Calculations on Ga1 Zn15 (#187) with r²SCAN yield an energy above hull of 18 meV/atom, a cohesive energy of 1.54 eV/atom, a states at Fermi level of 0.20 per eV per atom, an unenhanced Sommerfeld coefficient of 7.4 mJ/(mol K²) and a density of 7.39 g/cm³.

With r²SCAN, we obtain for Ag2In6Sn (C2/m) an energy above hull of 68 meV/atom, a cohesive energy of 2.57 eV/atom, a states at Fermi level of 0.37 per eV per atom, an unenhanced Sommerfeld coefficient of 7.74 mJ/(mol K²), a density of 7.34 g/cm³ and a formation energy with spin-orbit coupling of 0.024 eV/atom.

Calculations on C2 Ga1 Nb4 P1 (#187) with r²SCAN yield an energy above hull of 15 meV/atom, a cohesive energy of 6.64 eV/atom, a states at Fermi level of 0.35 per eV per atom, an unenhanced Sommerfeld coefficient of 6.64 mJ/(mol K²) and a density of 7.31 g/cm³.

Calculations on Ca1 Ga3 Sc2 (#123) with r²SCAN yield an energy above hull of 56 meV/atom, a cohesive energy of 3.69 eV/atom, a states at Fermi level of 0.55 per eV per atom, an unenhanced Sommerfeld coefficient of 7.80 mJ/(mol K²) and a density of 4.62 g/cm³.